When carbon incorporated on the nitrogen sublattice in MoN₂ (molybdenum dinitride) (P6₃/mmc) is calculated with r2SCAN with HSE06 band edges, the (0/1−) acceptor level above the valence band is 0.03 eV and the (0/1−) acceptor level below the conduction band is 1.55 eV.
When niobium incorporated on the zirconium sublattice in Zr₃La₄O₁₂ (P1) (Wyckoff site 1a, x = 0.72, y = 0.41, z = 0.88) is calculated with DD-RSH-CAM, the (2−/3−) triple acceptor level above the valence band is 6.00 eV and the (2−/3−) triple acceptor level below the conduction band is 0.56 eV.
When interstitial H in InAlSb2 (R3m) is calculated with r2SCAN+rVV10 with HSE06 band edges, the (1+/1−) transition level above the valence band is 0.31 eV and the (1+/1−) transition level below the conduction band is 0.85 eV.
We ran r2SCAN+rVV10 with HSE06 band edges on carbon incorporated on the antimony sublattice in SnZnSbAs (Cc) and found that its (0/1−) acceptor level above the valence band is 0.01 eV and its (0/1−) acceptor level below the conduction band is 0.50 eV.
We ran DD-RSH-CAM on a vacant bismuth site in BiLaBa₂O₆ (C2/m) and found that its (3+/2+) triple donor level above the valence band is 1.19 eV, its (3+/2+) triple donor level below the conduction band is 3.44 eV, its (1−/3−) transition level above the valence band is 3.07 eV, its (1−/3−) transition level below the conduction band is 1.56 eV, its (3−/5−) transition level above the valence band is 3.24 eV and its (3−/5−) transition level below the conduction band is 1.39 eV.
We ran r2SCAN with HSE06 band edges on S vacancy in Sc4SeS5 (C2/m) (site 4i at 0.34 0 0.67) (remark: further charges may be stable) and found that its (2+/1+) double donor level above the valence band is 0.92 eV, its (2+/1+) double donor level below the conduction band is 0.07 eV, its (1+/0) donor level above the valence band is 0.97 eV and its (1+/0) donor level below the conduction band is 0.02 eV.
When interstitial H in GaAl3N4 (Cm) is calculated with HSE06, the (1+/1−) transition level above the valence band is 2.97 eV and the (1+/1−) transition level below the conduction band is 1.91 eV.
We ran r2SCAN on a vacant oxygen site in O₆₀Y₄₀ glass (avg. over sites) (remark: the same calculation in HSE06 failed its lab check; a learned potential made the glass) and found that its (2+/1+) double donor level above the valence band is 3.19 eV and its (1−/2−) double acceptor level above the valence band is 4.15 eV.
When magnesium incorporated on the scandium sublattice in Sc₂Se₃ (scandium sesquiselenide) (Fddd) (16g site at (0.12, 0.12, 0.38)) is calculated with r2SCAN with HSE06 band edges, the (0/1−) acceptor level above the valence band is 0.01 eV and the (0/1−) acceptor level below the conduction band is 1.44 eV.
We ran HSE06 on Ge on As's site in Cu6Hg3As4S12 (R3) (site 3a at 0 0 0.31) and found that its (0/1−) acceptor level above the valence band is 0.04 eV and its (0/1−) acceptor level below the conduction band is 1.21 eV.
We ran PBE0 on the complex formed by tantalum incorporated on the hafnium sublattice and silicon incorporated on the hafnium sublattice in polar orthorhombic hafnium(IV) oxide (Pca2₁) (remark: some electrons of Si_Hf–Ta_Hf(-4) may be the host's own; the host may rearrange around Si_Hf–Ta_Hf(-4)) and found that its (2−/4−) transition level above the valence band is 5.84 eV.
When aluminum incorporated on the zinc sublattice in ZnCu₂SiTe₃S (Cm) is calculated with HSE06, the (1+/0) donor level above the valence band is 1.08 eV and the (1+/0) donor level below the conduction band is 0.02 eV.
We ran HSE06 on interstitial hydrogen in PtLa₂BaO₅ (P4/mbm) and found that its (1+/1−) transition level above the valence band is 2.58 eV and its (1+/1−) transition level below the conduction band is 1.09 eV.
We ran r2SCAN with HSE06 band edges on fluorine incorporated on the oxygen sublattice in Sr₄Ba₃O₇ (Immm) (4j, frac. coords. 0.5 0 0.07) (remark: further charges may be stable) and found that its (1+/0) donor level above the valence band is 3.85 eV and its (1+/0) donor level below the conduction band is 0.00 eV.
We ran r2SCAN on hydrogen incorporated on the oxygen site in O₆₆.₆₇Zr₃₃.₃₃ glass (avg. over sites) (remark: the same calculation in HSE06 failed its lab check; a learned potential made the glass) and found that its (1+/0) donor level above the valence band is 3.74 eV, its (0/1−) acceptor level above the valence band is 3.81 eV and its (1+/1−) transition level above the valence band is 3.78 eV.
When nitrogen incorporated on the oxygen sublattice in TiGeO₄ (Cmmm) (4h site at (0.2, 0, 0.5)) is calculated with r2SCAN with HSE06 band edges, the (1+/0) donor level above the valence band is 0.32 eV, the (1+/0) donor level below the conduction band is 2.58 eV, the (0/1−) acceptor level above the valence band is 1.40 eV and the (0/1−) acceptor level below the conduction band is 1.49 eV.